DFT results

Q: What does r²SCAN give for Gd2B4C (Immm)?
A: The total spin moment is 0.00 μB/formula unit.

Q: What does HSE give for InAsO4 (I-4)?
A: The total spin moment is 0.00 μB/formula unit.

Q: What does HSEsol give for Cs2Mg2Te3 (C2/m)?
A: The total spin moment is 0.00 μB/formula unit.

Task: estimate the DFT-LDA result for Fe5Pt4Mn (P4/mmm) (remark: another spin order may be lower).
Answer: total spin moment 18.43 μB/formula unit

Task: estimate the HSE result for BaMnP2S8 (P-3).
Answer: total spin moment 3.0 μB/formula unit

Task: estimate the OFR2 result for Cr3Si-type Mo3Sn.
Answer: total spin moment 0.00 μB/formula unit

Task: estimate the r²SCAN result for Ca2ZnO3 (Cmcm).
Answer: total spin moment 0.00 μB/formula unit

Task: estimate the r2SCANh result for KCaSb (F-43m).
Answer: total spin moment 0.00 μB/formula unit

Q: What does r2SCAN+rVV10 give for YMnRuGe2 (F222) (remark: another spin order may be lower)?
A: The total spin moment is 2.90 μB/formula unit.

Task: estimate the GGA-PBE result for MnPd2N (I4/mmm).
Answer: total spin moment 3.14 μB/formula unit

Task: estimate the r²SCAN result for Ni3Fe3O8 (C2/m).
Answer: total spin moment 2.00 μB/formula unit

Q: What does HSE give for VMoO5 (P4/nmm)?
A: The total spin moment is 0.00 μB/formula unit.